Calculated properties

At the r²SCAN+rVV10 shifted to the HSE06 gap level, C6H10N18O2 (P-1) shows a principal refractive index at 589 nm (axis inclined 42° to c) of 1.54, a refractive index at 589 nm in a direction 30° from the a axis of 1.86 and a refractive index at 589 nm for light polarized at 32° to b of 2.05. According to r²SCAN+U, RuCrCa2O6 (P2_1/c) has a net magnetic moment μ of 0.0 μB/atom. At the GGA-PBEsol level, FeNi2Pd2Cu3 (P4mm) shows a net magnetic moment μ of 0.5 μB/atom. According to HSE06 + SOC, holes in the valence band of Cd4NaP3 (R-3m) has a peak relaxation-time-normalized power factor at 300 K of 7.1 ×10¹⁰ W/(m K² s), a peak relaxation-time-normalized power factor at 600 K of 18 ×10¹⁰ W/(m K² s) and a peak relaxation-time-normalized power factor at 900 K of 35 ×10¹⁰ W/(m K² s). According to r²SCAN, PtV2Nb (P4_2/mmc) has a product of resistivity and electron mean free path along the least favourable axis of 18.8 ×10⁻¹⁶ Ω m². According to r²SCAN, Y3IrAl3SnGe (P-6) has a Drude plasma energy ħΩ_p of 2.86 eV, a root-mean-square Fermi velocity of 5.18 ×10⁵ m/s, a product of electrical resistivity ρ and carrier mean free path λ of 32.1 ×10⁻¹⁶ Ω m², a min. plasma freq. of 2.69 eV, a largest principal plasma frequency of 3.16 eV and a figure of merit ρλ along the optimal transport axis of 23.6 ×10⁻¹⁶ Ω m². According to HSE, the C_N–C_N center in cubic boron nitride has a μ_spin(q = +1) of 1 μB, a μ_spin(q = 0) of 0 μB, a μ_spin(q = -1) of 1 μB and a μ_spin(q = -2) of 0 μB. At the r²SCAN level, OsMoTa6 (I4/mmm) shows an unscreened Drude plasma frequency ħω_p of 6.34 eV, a smallest eigenvalue of the unscreened plasma frequency tensor of 5.20 eV, a lowest plasmon energy ħω_pl of 23.42 eV, a quasi-static Q_LSPR (−ε1/ε2) at 633 nm of 0.07, a solar absorptance of an opaque sample of 39 % and a luminous transmittance of a 10 nm thick film of 23 %.